DFT results

Within PBEsol+DMFT, V2Mo2STe7 in P3m1 (+1% uniaxial strain along [0001], other dimensions held) is found to have an electronic heat capacity coefficient γ of 47.11 mJ/(mol K²).
Within PET-OMAD-S (machine-learned potential), NbWMo2 in P4/mmm is found to have a lowest optical phonon at the zone centre (negative if imaginary) of 145.8 cm⁻¹, a mean linear thermal expansion coefficient at 300 K of 5.340 10⁻⁶/K, a thermal expansion coefficient across the c axis at 300 K of 5.267 10⁻⁶/K, a thermal expansion coefficient along the c axis at 300 K of 5.488 10⁻⁶/K, a mean Grüneisen parameter at 300 K of 1.601 and a heat capacity at constant pressure at 300 K of 93.88 J/(mol K).
Cu5RhZr6 in Cmmm was studied in r2SCAN meta-GGA, where its energy above hull equals 57 meV/atom, its cohesive energy equals 5.15 eV/atom, its states at Fermi level equals 0.76 per eV per atom, its unenhanced Sommerfeld coefficient equals 21.4 mJ/(mol K²) and its density equals 7.72 g/cm³.
Ga4Ag2Zr3 in C2/m was studied in r2SCAN meta-GGA, where its energy above hull equals 104 meV/atom, its cohesive energy equals 4.23 eV/atom, its states at Fermi level equals 0.43 per eV per atom, its unenhanced Sommerfeld coefficient equals 9.00 mJ/(mol K²) and its density equals 7.85 g/cm³.